Calculated properties

[HSE06 + spin-orbit coupling] GaInMgTe4 in I-4: relaxation-time-normalized electrical conductivity of the undoped crystal parallel to the a axis at 900 K = 7.6e-05 ×10¹⁸ per Ω m s, intrinsic c-axis conductivity normalised by the relaxation time τ at 900 K = 5.5e-05 ×10¹⁸ per Ω m s
[r2SCAN + spin-orbit coupling] potassium arsenide in P63/mmc (remark: The undoped crystal's own electrons and holes change the coefficient by 10 μV/K or more up to 10¹⁹ per cm³ at 600 K and up to 10²⁰ at 900 K, and the second set's often at heavier doping and lower temperature too. Those values, of which some even have their sign reversed, hang on the gap, and on giving electrons and holes the same relaxation time. r2SCAN usually makes a gap too narrow. HSE06 gives these bands a gap of 0.71 eV; The holes are so heavy that they may hop rather than move in bands, which the calculation assumes): intrinsic σ/τ at 600 K = 0.11 ×10¹⁸ per Ω m s, intrinsic σ/τ at 900 K = 0.89 ×10¹⁸ per Ω m s
[r2SCAN + spin-orbit coupling] cubic strontium disilicide (remark: The undoped crystal's own electrons and holes change the coefficient by 10 μV/K or more up to 10²⁰ per cm³ at 300 K, up to 10²⁰ at 600 K and up to 10²⁰ at 900 K, and the second set's often at heavier doping and lower temperature too. Those values hang on the overlap, and on giving electrons and holes the same relaxation time. r2SCAN can close a real gap. HSE06 gives these bands a gap of 0.05 eV): intrinsic σ/τ at 300 K = 10 ×10¹⁸ per Ω m s, intrinsic σ/τ at 600 K = 20 ×10¹⁸ per Ω m s, intrinsic σ/τ at 900 K = 28 ×10¹⁸ per Ω m s
[HSE06 + spin-orbit coupling] AuCa2N in Cmcm: intrinsic σ/τ at 600 K = 48 ×10¹⁸ per Ω m s, intrinsic σ/τ at 900 K = 62 ×10¹⁸ per Ω m s
[HSE06 + spin-orbit coupling] Bi2CaTe4 in R-3m: relaxation-time-normalized electrical conductivity of the undoped crystal parallel to the a axis at 300 K = 0.054 ×10¹⁸ per Ω m s, relaxation-time-normalized electrical conductivity of the undoped crystal parallel to the a axis at 600 K = 0.66 ×10¹⁸ per Ω m s, relaxation-time-normalized electrical conductivity of the undoped crystal parallel to the a axis at 900 K = 1.8 ×10¹⁸ per Ω m s, intrinsic c-axis conductivity normalised by the relaxation time τ at 300 K = 0.0048 ×10¹⁸ per Ω m s, intrinsic c-axis conductivity normalised by the relaxation time τ at 600 K = 0.061 ×10¹⁸ per Ω m s, intrinsic c-axis conductivity normalised by the relaxation time τ at 900 K = 0.17 ×10¹⁸ per Ω m s
[r2SCAN + spin-orbit coupling] Y3Cu3Sb4 in I-43d (remark: The undoped crystal's own electrons and holes change the coefficient by 10 μV/K or more up to 10¹⁹ per cm³ at 600 K and up to 10²⁰ at 900 K, and the second set's often at heavier doping and lower temperature too. Those values, of which some even have their sign reversed, hang on the gap, and on giving electrons and holes the same relaxation time. r2SCAN usually makes a gap too narrow. HSE06 gives these bands a gap of 0.51 eV): intrinsic σ/τ at 300 K = 0.0038 ×10¹⁸ per Ω m s, intrinsic σ/τ at 600 K = 0.27 ×10¹⁸ per Ω m s, intrinsic σ/τ at 900 K = 1.3 ×10¹⁸ per Ω m s
[HSE06 + spin-orbit coupling] Ba4OP2 in Cmce: intrinsic σ/τ at 900 K = 0.00044 ×10¹⁸ per Ω m s
[HSE06 + spin-orbit coupling] Ag2CuPTe4 in I-4: relaxation-time-normalized electrical conductivity of the undoped crystal parallel to the a axis at 300 K = 0.00096 ×10¹⁸ per Ω m s, relaxation-time-normalized electrical conductivity of the undoped crystal parallel to the a axis at 600 K = 0.11 ×10¹⁸ per Ω m s, relaxation-time-normalized electrical conductivity of the undoped crystal parallel to the a axis at 900 K = 0.71 ×10¹⁸ per Ω m s, intrinsic c-axis conductivity normalised by the relaxation time τ at 300 K = 0.0013 ×10¹⁸ per Ω m s, intrinsic c-axis conductivity normalised by the relaxation time τ at 600 K = 0.10 ×10¹⁸ per Ω m s, intrinsic c-axis conductivity normalised by the relaxation time τ at 900 K = 0.57 ×10¹⁸ per Ω m s
[r2SCAN + spin-orbit coupling] Sb2Se2Te in R-3m (remark: The undoped crystal's own electrons and holes change the coefficient by 10 μV/K or more up to 10¹⁹ per cm³ at 600 K and up to 10²⁰ at 900 K, and the second set's often at heavier doping and lower temperature too. Those values, of which some even have their sign reversed, hang on the gap, and on giving electrons and holes the same relaxation time. r2SCAN usually makes a gap too narrow. HSE06 gives these bands a gap of 0.50 eV): intrinsic σ/τ at 300 K = 0.0011 ×10¹⁸ per Ω m s, intrinsic σ/τ at 900 K = 1.2 ×10¹⁸ per Ω m s
[HSE06 + spin-orbit coupling] Ag2BaS4Zr in I222: relaxation-time-normalized electrical conductivity of the undoped crystal parallel to the a axis at 900 K = 0.00029 ×10¹⁸ per Ω m s, ratio of b-axis electrical conductivity to relaxation time at 900 K without doping = 0.00022 ×10¹⁸ per Ω m s, intrinsic c-axis conductivity normalised by the relaxation time τ at 900 K = 0.00034 ×10¹⁸ per Ω m s